compound & symmetry & functional & result \\
\hline
BMgPtRh2 & P4/mmm & DFT-r2SCAN & DOS at EF with SOC 0.71 per eV per atom; atomisation energy per atom including spin-orbit effects 5.20 eV/atom \\
Fe3GeHf2 & R-3m & DFT-r2SCAN & DOS at EF with SOC 0.40 per eV per atom \\
AsBiP2Zr4 & P-6m2 & DFT-r2SCAN & DOS at EF with SOC 0.24 per eV per atom \\
IrRu2V & Amm2 & DFT-r2SCAN & DOS at EF with SOC 0.99 per eV per atom; atomisation energy per atom including spin-orbit effects 6.10 eV/atom \\
HfP4Ru6 & P-6m2 & DFT-r2SCAN & DOS at EF with SOC 0.37 per eV per atom; atomisation energy per atom including spin-orbit effects 5.86 eV/atom \\
BiPt3Sn2 & Cmcm & DFT-r2SCAN & DOS at EF with SOC 0.40 per eV per atom \\
La6SiP2Te3 & C2/m & r2SCAN+rVV10 & DOS at EF with SOC 0.39 per eV per atom \\
La7Pt2In2 & Imm2 & DFT-r2SCAN & DOS at EF with SOC 0.98 per eV per atom \\
Al2Cu3Hf2Pd & P3m1 & DFT-r2SCAN & DOS at EF with SOC 0.30 per eV per atom \\
Au4Ba3Pt2 & C2/m & DFT-r2SCAN & DOS at EF with SOC 0.34 per eV per atom \\
NbSeTe & R3m & r2SCAN+rVV10 & DOS at EF with SOC 0.41 per eV per atom \\
W2CuP3 & C2/m & DFT-r2SCAN & DOS at EF with SOC 0.34 per eV per atom; atomisation energy per atom including spin-orbit effects 5.15 eV/atom \\
InPt12Sb3 & Fmm2 & DFT-r2SCAN & DOS at EF with SOC 0.34 per eV per atom \\
Au3SbTe & R3m & r2SCAN+rVV10 & DOS at EF with SOC 0.04 per eV per atom \\
Ca5Sb3 & P6_3/mcm & r2SCAN+rVV10 & DOS at EF with SOC 0.09 per eV per atom \\
CaPd4Sn2Y & P-6m2 & DFT-r2SCAN & DOS at EF with SOC 0.49 per eV per atom \\